Calculated properties

Cs2PbClI5 (No. 107) / BLYP (remark: doubtful: it includes the strain energy of another functional's geometry) / formation energy: -0.96 eV/atom
MgRh2Al2 (P4/mbm) / r²SCAN / reflectance (450 nm): 48 % / reflectance (550 nm): 52 % / reflectance (633 nm): 54 % / reflectance (650 nm): 54 %
PtCdF6 (No. 148) / HSE06 / theoretical smallest direct gap: 4.454 eV
orthorhombic Cu2SnTe3(010)/tetragonal BaHfN2(001) junction / r2SCAN+rVV10 (remark: this method failed a lab check: work of separation) / work of separation: 0.78 J/m²
C6H8N2O4 (No. 14) / r2SCAN+rVV10 / hole mass (along c): 4.6 m_e / hole mass (along b): 9.4 m_e
TaIrSe4 (No. 31) / r2SCAN+rVV10 shifted to the HSE06 gap / theoretical onset above band gap: 0.05 eV / onset of direct absorption at 10 per μm: 1.04 eV / direct absorption at 589 nm: 11 per μm / efficiency of an ideal solar cell 0.5 μm thick by direct absorption: 22.9 %
CoPtZnGa (No. 216) / r²SCAN / sizes of spin moments (with spin-orbit coupling, Co): 1.54 μB
Cu8ZnIn2 (No. 71) / r²SCAN / mean Bader basin volume (Cu): 12.9 Å³ / mean Bader basin volume (Zn): 11.7 Å³ / mean Bader basin volume (In): 18.5 Å³
Ca6MnN5 (No. 193) / r²SCAN / energy above hull: 0.0 meV/atom / cohesive energy: 4.33 eV/atom / density: 2.98 g/cm³
Sc3CuNi2 (No. 123) / rev-vdW-DF2 / formation energy: -0.46 eV/atom
MoNi6Zn (Pmm2) / r²SCAN / theoretical band gap: 0.00 eV
NaSi2N3 (No. 36) / r²SCAN / bulk modulus: 200 GPa